formula & symmetry & theory & remark & result \\
\hline
LuHI$_2$ & #194 & rev-vdW-DF2 & - & volume 25.2 Å³/atom \\
BiLa$_3$Te$_3$ & #148 & r2SCAN+SOC & The undoped crystal's own electrons and holes change the coefficient by 10 μV/K or more up to 10¹⁹ per cm³ at 600 K and up to 10²⁰ at 900 K, and the second set's often at heavier doping and lower temperature too. Those values, of which some even have their sign reversed, hang on the gap, and on giving electrons and holes the same relaxation time. r2SCAN usually makes a gap too narrow. HSE06 gives these bands a gap of 0.49 eV & undoped Seebeck coefficient (a, 300 K) 100 μV/K; undoped Seebeck coefficient (a, 600 K) 54 μV/K; undoped Seebeck coefficient (a, 900 K) 18 μV/K; undoped Seebeck coefficient (c, 300 K) -713 μV/K; undoped Seebeck coefficient (c, 600 K) -430 μV/K; undoped Seebeck coefficient (c, 900 K) -330 μV/K \\